Computed values

PBEsol+DMFT predicts that Mo3In (P4/mmm) has an electronic specific heat coefficient of 7.336 mJ/(mol K²).

DFT (PBEsol) predicts that CaO2 (C2/c) has a directionally averaged linear coefficient of thermal expansion (CTE) at 300 K of 12.59 ppm/K, a heat-capacity-weighted average of the mode Grüneisen parameters at 300 K of 1.384, a Cp (300 K) of 61.14 J/(mol K) and an entropy at 298.15 K of 60.78 J/(mol K).

r2SCAN meta-GGA gives Ni5AuZn6 (Cmmm) an energy above the hull (EAH) of 16 meV/atom, a cohesion energy of 3.19 eV/atom, a DOS(EF) of 0.26 per eV per atom, a band-structure Sommerfeld coefficient γ_band of 7.4 mJ/(mol K²), a ρ of 9.97 g/cm³ and a formation energy with SOC of -0.239 eV/atom.

r²SCAN+U gives NiAu2GeO4 (P2/m, no. 10) a phonon contribution to the entropy (T = 50 K) of 17.6 J/(mol K), a phonon contribution to the entropy (T = 100 K) of 53.6 J/(mol K), a phonon contribution to the entropy (T = 200 K) of 120.8 J/(mol K), a phonon contribution to the entropy (T = 298 K) of 177.6 J/(mol K), a phonon contribution to the entropy (T = 600 K) of 299.2 J/(mol K) and a phonon contribution to the entropy (T = 1000 K) of 396.8 J/(mol K).

r2SCAN meta-GGA predicts that Ca2Mg2GeSi (P4mm, no. 99) has a heat capacity at 50 K and constant volume of 31.8 J/(mol K), a heat capacity at 100 K and constant volume of 85.8 J/(mol K), a heat capacity at 200 K and constant volume of 127.2 J/(mol K), a heat capacity at 298 K and constant volume of 138.6 J/(mol K), a heat capacity at 600 K and constant volume of 147.0 J/(mol K) and a heat capacity at 1000 K and constant volume of 148.8 J/(mol K).

r2SCAN meta-GGA predicts that CuZn5Ga (C2/c, no. 15) has an energy above the hull (EAH) of 79 meV/atom, a cohesion energy of 1.99 eV/atom, a DOS(EF) of 0.21 per eV per atom, a band-structure Sommerfeld coefficient γ_band of 3.36 mJ/(mol K²) and a ρ of 7.22 g/cm³.

r²SCAN+rVV10 gives CsNa4Cu3Cl12 (Im-3, no. 204) an energy above the hull (EAH) of 51 meV/atom, a cohesion energy of 3.10 eV/atom, a DOS(EF) of 0.73 per eV per atom, a band-structure Sommerfeld coefficient γ_band of 34.2 mJ/(mol K²) and a ρ of 2.96 g/cm³.

r²SCAN+U gives CoPt3O6 (Cmmm, no. 65) a phonon contribution to the entropy (T = 50 K) of 11 J/(mol K), a phonon contribution to the entropy (T = 100 K) of 44 J/(mol K), a phonon contribution to the entropy (T = 200 K) of 116 J/(mol K), a phonon contribution to the entropy (T = 298 K) of 180 J/(mol K), a phonon contribution to the entropy (T = 600 K) of 325 J/(mol K) and a phonon contribution to the entropy (T = 1000 K) of 445 J/(mol K).

r2SCAN meta-GGA predicts that YCu6O8Cl (Fm-3m) has an energy above the hull (EAH) of 0.0 meV/atom, a cohesion energy of 4.50 eV/atom, a DOS(EF) of 0.11 per eV per atom, a band-structure Sommerfeld coefficient γ_band of 4.2 mJ/(mol K²) and a ρ of 5.45 g/cm³.

r²SCAN, harmonic gives LaIrGe3 (I4mm, no. 107) a S_vib(298 K, r2SCAN) of 184.0 J/(mol K), a r2SCAN frequency of the highest-lying Γ phonon before the LO-TO correction of 252 cm⁻¹, a r2SCAN most negative phonon frequency (0 if no imaginary modes) of 0 cm⁻¹, a frequency of the lowest-lying optic mode at the Brillouin-zone centre (r²SCAN, imaginary taken as negative) of 93 cm⁻¹, an average phonon frequency (r2SCAN) of 145 cm⁻¹ and a zero-point energy (r2SCAN) of 27.0 meV/atom.

r2SCAN meta-GGA gives YRh2B2C (I4/mmm, no. 139) a phonon contribution to the entropy (T = 50 K) of 10.2 J/(mol K), a phonon contribution to the entropy (T = 100 K) of 37.2 J/(mol K), a phonon contribution to the entropy (T = 200 K) of 90.6 J/(mol K), a phonon contribution to the entropy (T = 298 K) of 133.2 J/(mol K), a phonon contribution to the entropy (T = 600 K) of 222.6 J/(mol K) and a phonon contribution to the entropy (T = 1000 K) of 294.6 J/(mol K).

r2SCAN meta-GGA predicts that FeSb2(s) has an excess volume relative to the pure elements of -16.2 %, a formation enthalpy of 23.13 kJ/mol, an E_hull (compound itself excluded from the hull) of 23.1 kJ/mol, an elastic modulus of 145 GPa, an incompressibility of 78 GPa and a rigidity modulus of 61 GPa.

r2SCAN meta-GGA gives NaMo3Se3 (P6_3/m, no. 176) an energy above the hull (EAH) of 0.0 meV/atom, a cohesion energy of 4.40 eV/atom, a DOS(EF) of 0.011 per eV per atom, a band-structure Sommerfeld coefficient γ_band of 0.21 mJ/(mol K²) and a ρ of 6.08 g/cm³.

r²SCAN+rVV10 predicts that NiGaTe2 (I-42d, no. 122) has an energy above the hull (EAH) of 114 meV/atom, a cohesion energy of 3.46 eV/atom, a DOS(EF) of 0.55 per eV per atom, a band-structure Sommerfeld coefficient γ_band of 5.16 mJ/(mol K²), a ρ of 6.20 g/cm³ and a formation energy with SOC of -0.212 eV/atom.

r2SCAN meta-GGA predicts that Mo5Ge3 (I4/mcm) has an energy above the hull (EAH) of 47 meV/atom, a cohesion energy of 5.08 eV/atom, a DOS(EF) of 0.53 per eV per atom, a band-structure Sommerfeld coefficient γ_band of 10.00 mJ/(mol K²) and a ρ of 9.64 g/cm³.

r²SCAN+rVV10 predicts that Sr2Pd3BiSb4 (P-4m2, no. 115) has an energy above the hull (EAH) of 112 meV/atom, a cohesion energy of 3.73 eV/atom, a DOS(EF) of 0.40 per eV per atom, a band-structure Sommerfeld coefficient γ_band of 9.4 mJ/(mol K²), a ρ of 7.73 g/cm³ and a formation energy with SOC of -0.615 eV/atom.

r²SCAN, harmonic, at constant volume gives Mo24Si7P (Im-3) (element: P) a constant-volume heat capacity at 298 K (r2SCAN, harmonic approximation) of 717 J/(mol K).

PBEsol+DMFT gives BaYPd2Ga2 (P-3m1) an electronic specific heat coefficient of 9.120 mJ/(mol K²).

r2SCAN meta-GGA gives Gd2W2O9 (P-1, no. 2) a heat capacity at 50 K and constant volume of 48 J/(mol K), a heat capacity at 100 K and constant volume of 114 J/(mol K), a heat capacity at 200 K and constant volume of 198 J/(mol K), a heat capacity at 298 K and constant volume of 244 J/(mol K), a heat capacity at 600 K and constant volume of 298 J/(mol K) and a heat capacity at 1000 K and constant volume of 313 J/(mol K).

r2SCAN meta-GGA predicts that CaScZnGa (F-43m, no. 216) has an energy above the hull (EAH) of 85 meV/atom, a cohesion energy of 3.01 eV/atom, a DOS(EF) of 0.46 per eV per atom, a band-structure Sommerfeld coefficient γ_band of 4.36 mJ/(mol K²) and a ρ of 4.34 g/cm³.

r²SCAN+rVV10 predicts that amorphous S43Sb57 (remark: a learned potential made the glass) has a vibrational entropy S_vib at 300 K of 4.85 k_B per atom and a zero-point energy per atom of 27.7 meV/atom.

r²SCAN+rVV10 predicts that Y2ScTe (Amm2, no. 38) has an energy above the hull (EAH) of 87 meV/atom, a cohesion energy of 4.57 eV/atom, a DOS(EF) of 0.41 per eV per atom, a band-structure Sommerfeld coefficient γ_band of 3.92 mJ/(mol K²), a ρ of 5.32 g/cm³ and a formation energy with SOC of -0.712 eV/atom.

r2SCAN meta-GGA predicts that MnRu5Ga6 (Immm, no. 71) has an energy above the hull (EAH) of 11 meV/atom, a cohesion energy of 4.69 eV/atom, a DOS(EF) of 0.27 per eV per atom, a band-structure Sommerfeld coefficient γ_band of 7.6 mJ/(mol K²) and a ρ of 9.94 g/cm³.

r2SCAN meta-GGA gives Eu3AlVS7 (P6_3, no. 173) an energy above the hull (EAH) of 3 meV/atom, a cohesion energy of 4.78 eV/atom, a DOS(EF) of 1.00 per eV per atom, a band-structure Sommerfeld coefficient γ_band of 28.2 mJ/(mol K²) and a ρ of 4.68 g/cm³.